First-principles data

DFT-PBEsol gives hexagonal In₃PtPd₂Ti₃ [P6̄2m, no. 189] a DOS near E_F (about ±0.2 eV) of 0.690 states/eV per atom, a spin polarisation near the Fermi level of -12.68 % and a maximum local spin moment of 0.313 μ_B.